compound; symmetry; functional; result
In3AlP3As; Amm2; HSE06; "cell volume V 399.0 Å³; number of formula units Z 2; volume per atom 24.94 Å³"
Fe₆InSi; P4/mmm; PBEsol; "unit cell volume 94.27 Å³; number of formula units Z 1; volume per atom 11.78 Å³"
RaSr2RhO5; Immm; PET-MAD-S 1.6 (machine-learned potential); unit cell volume (Z = 2) 276.7 Å³
ScHf₂As; Cmcm; HSE06; "volume of the conventional unit cell 329.7 Å³; number of formula units Z 4"